With DFT (PBE), we obtain for C2MoTi in R-3m, No. 166 a total spin moment of 0.00 μB/formula unit.
With r2SCAN meta-GGA, we obtain for MnN2O8Sr2 in C2/m, No. 12 (remark: doubtful: two programs disagree under PBEsol; another spin order may be lower) a total spin moment of 5.00 μB/formula unit.